Calculated properties

When monoclinic I$_{2}$O$_{5}$ in C2, no. 5 is calculated with r²SCAN+D4, the mean atomic volume is 14.7 Å³/atom.
We ran HSE06 hybrid DFT on monoclinic Cr$_{3}$RbAs$_{3}$ in P2$_{1}$/m, no. 11 and found that its calculated bandgap energy is 0.00 eV.
When trigonal Ti$_{2}$Lu$_{2}$O$_{5}$Se$_{2}$ in P3m1, no. 156 is calculated with r2SCAN meta-GGA, the ρ is 6.47 g/cc, the energy above the lowest-energy combination of other phases is 226 meV per atom, the cohesive energy of the solid is 6.20 eV per atom and the Fermi-level density of states is 0.08 per eV per atom.
When MgSb2O6 in P-31m is calculated with the Bethe-Salpeter equation (on r²SCAN's bands), the BSE binding energy of the lowest singlet exciton is 0.363 eV, the energy of the first bright exciton relative to the lowest singlet exciton is 0.000 meV, the total oscillator strength density of the lowest-lying bright exciton is 0.34 per nm³, the lowest bright exciton oscillator strength for optimally polarised light is 1.0 per nm³ and the singlet–triplet energy gap ΔE$_{ST}$ is 116.6 meV.